According to r²SCAN's bands fitted to HSE06's (with spin-orbit coupling), AuSrBaSb (space group P4/nmm, No. 129) (temperature: 300, bands: hse06, carriers: holes, doping: 19) has a HSE06+SOC band gap of the bands used of 0.90 eV. At the r²SCAN's bands fitted to HSE06's (with spin-orbit coupling) level, Sn₂SeS (space group Pmc2₁, No. 26) (temperature: 900, bands: hse06, carriers: holes, doping: 19) shows a HSE06+SOC band gap of the bands used of 1.00 eV. According to r²SCAN's bands fitted to HSE06's (with spin-orbit coupling), CuPt-ordered GaInP₂ (space group R3m, No. 160) has a HSE06+SOC band gap of the bands used of 1.46 eV. According to r²SCAN's bands fitted to HSE06's (with spin-orbit coupling), In₆Rb₂As₄Se (space group Fmm2, No. 42) (temperature: 600, bands: hse06, carriers: holes, doping: 19) has a HSE06+SOC band gap of the bands used of 1.00 eV. According to r²SCAN's bands fitted to HSE06's (with spin-orbit coupling), Ag2ZnGeTe4 (space group Pc) (temperature: 900, bands: hse06, carriers: holes, doping: 19) has a HSE06+SOC band gap of the bands used of 0.82 eV. At the r²SCAN's bands fitted to HSE06's (with spin-orbit coupling) level, SnZnAsP (space group I2₁2₁2₁, No. 24) shows a HSE06+SOC band gap of the bands used of 1.13 eV. At the r²SCAN's bands fitted to HSE06's (with spin-orbit coupling) level, AuAgSiSe₃ (space group Cc, No. 9) (temperature: 600, bands: hse06, carriers: electrons, doping: 19) shows a HSE06+SOC band gap of the bands used of 2.24 eV.